DFT results

Q: What does r2SCAN+D3(BJ) give for KNaZnCdSbAs [P3m1]?
A: The mean electron mass is 0.06 electron masses.

Q: What does r2SCAN give for Sc6BS5 [C2/m]?
A: The elastic constant (C44) is 82.2 GPa, the elastic constant (C55) is 83.5 GPa, the elastic constant (C66) is 71.7 GPa, the elastic constant (C15) is -14.8 GPa, the elastic constant (C25) is 15.6 GPa and the elastic constant (C35) is 0.4 GPa.

Q: What does r2SCAN give for MnFe5 [F-43m]?
A: The energy of formation is 0.14 eV per atom.

Q: What does r2SCAN+rVV10 with HSE06 band edges give for a H-site vacancy (V_H) in C7H14ClN10NdO6 [P-1, #2] (site 2i at 0.48 0.34 0.74) (remark: further charges may be stable; 4f levels left out)?
A: The transition level above valence band (0/-1) is 2.05 eV and the transition level below conduction band (0/-1) is 3.28 eV.

Q: What does r2SCAN+rVV10 give for NpHg2KBr8 [P-1, #2]?
A: The magnetisation is 0.11 T.

Task: estimate the r2SCAN result for SnZr6Sb2 [P-62m, #189].
Answer: nearest neighbours (Zr–Sn) 2.82 Å and nearest neighbours (Zr–Sb) 2.90 Å

Task: estimate the r2SCAN+rVV10 result for NbB2(11-20) (P6/mmm) on BaSrTi2O6(110) (I4mm) [perovskite (100)].
Answer: shortest distance across 1.99 Å and interface dipole 0.61 eV

Task: estimate the r2SCAN result for CuRu2Zr3 [Cmmm, #65].
Answer: density 8.607 g/cm³, mean distance to the nearest neighbour 2.819 Å, lattice constant a 4.610 Å, lattice constant b 13.91 Å, lattice constant c 3.245 Å and mean distance from the Ru site to its 8 nearest neighbours 2.824 Å